[r²SCAN] Au₂AgSc (Pmmn, no. 59): small-sphere absorption in water over the 400–700 nm range = 26 μm²/μm³, small-sphere absorption in water over the 700–1350 nm range = 4.8 μm²/μm³
[r²SCAN] Au₂Cu₂Mg (C2/m, no. 12): small-sphere absorption in water over the 400–700 nm range = 27 μm²/μm³, small-sphere absorption in water over the 700–1350 nm range = 1.8 μm²/μm³
[r²SCAN] RhPdPt2 (R-3m): small-sphere absorption in water over the 400–700 nm range = 11 μm²/μm³, small-sphere absorption in water over the 700–1350 nm range = 2.0 μm²/μm³
[r²SCAN] Pt₅PdMg₆ (Cmmm, no. 65): small-sphere absorption in water over the 400–700 nm range = 19 μm²/μm³, small-sphere absorption in water over the 700–1350 nm range = 4.5 μm²/μm³
[r²SCAN] AlIn₂Pt₂PdZr₃ (Amm2, no. 38): small-sphere absorption in water over the 400–700 nm range = 13 μm²/μm³, small-sphere absorption in water over the 700–1350 nm range = 3.8 μm²/μm³
[r²SCAN+rVV10] Sn₂AuCuSe₄ (Fmm2, no. 42): small-sphere absorption in water over the 400–700 nm range = 16 μm²/μm³, small-sphere absorption in water over the 700–1350 nm range = 5.8 μm²/μm³
[r²SCAN] AcC₂ (I4/mmm, no. 139): small-sphere absorption in water over the 400–700 nm range = 66 μm²/μm³, small-sphere absorption in water over the 700–1350 nm range = 5.0 μm²/μm³
[r²SCAN] InAg (Pmmn, no. 59): small-sphere absorption in water over the 400–700 nm range = 7.3 μm²/μm³, small-sphere absorption in water over the 700–1350 nm range = 2.3 μm²/μm³
[r²SCAN] Zr₅MgP₆ (C2/m, no. 12): small-sphere absorption in water over the 400–700 nm range = 15 μm²/μm³, small-sphere absorption in water over the 700–1350 nm range = 11 μm²/μm³
[r²SCAN] BiPbAu₂ (Amm2, no. 38): small-sphere absorption in water over the 400–700 nm range = 13 μm²/μm³, small-sphere absorption in water over the 700–1350 nm range = 2.9 μm²/μm³
[r²SCAN] IrNiMg₂Ge₂ (Ibam, no. 72): small-sphere absorption in water over the 400–700 nm range = 20 μm²/μm³, small-sphere absorption in water over the 700–1350 nm range = 8.4 μm²/μm³
[r²SCAN] TaMgSrBaO₆ (F-43m, no. 216): small-sphere absorption in water over the 400–700 nm range = 0.82 μm²/μm³, small-sphere absorption in water over the 700–1350 nm range = 13 μm²/μm³